Computed values

* interface of Al₀.₈₇₅Ga₀.₁₂₅Sb with Al₀.₇₅Ga₀.₂₅Sb, strained to GaSb (001): HSE06 + SOC ΔEc (second layer relative to the first layer) 0.013 eV, ΔEv (first layer relative to the second layer) -0.057 eV, calculated band gap of the first layer 1.394 eV, calculated band gap of the second layer 1.350 eV
* interface of ZnS₀.₀₆₂₅Se₀.₉₃₇₅ with MgS₀.₉₃₇₅Se₀.₀₆₂₅, strained to GaAs (001): HSE06 + SOC ΔEc (second layer relative to the first layer) 0.533 eV, ΔEv (first layer relative to the second layer) 1.475 eV, calculated band gap of the first layer 2.340 eV, calculated band gap of the second layer 4.348 eV
* interface of AlAs₀.₀₆₂₅P₀.₉₃₇₅ with In₀.₃₁₂₅Al₀.₆₈₇₅P, strained to AlP (001): HSE06 + SOC ΔEc (second layer relative to the first layer) 0.120 eV, ΔEv (first layer relative to the second layer) -0.274 eV, calculated band gap of the first layer 2.185 eV, calculated band gap of the second layer 2.031 eV
* Si0.96875Ge0.03125/Si0.75Ge0.25 on Si0.25Ge0.75(001): HSE06 + SOC ΔEc (second layer relative to the first layer) 0.177 eV, ΔEv (first layer relative to the second layer) -0.102 eV, calculated band gap of the first layer 0.629 eV, calculated band gap of the second layer 0.704 eV